First-principles data

## AmTi2O6 (C2/m)
r2SCAN shifted to the HSE06 gap results
n (λ = 589 nm, E at 14° to a): 2.33
refractive index at 589 nm nearly normal to the ac plane: 2.33
refractive index at 589 nm at 17° to the c axis: 2.37

## C10H14N3NaO5S (P-1)
r2SCAN+rVV10 results
conduction-band effective mass: 9.60 mₑ

## LaIrP (I41md)
r2SCAN results
ρλ product along the least favorable axis: 26.0 ×10⁻¹⁶ Ω m²

## CrNbF6 (P-1)
r2SCAN+U results
hull distance: 30 meV per atom
crystal density: 3.72 g/cc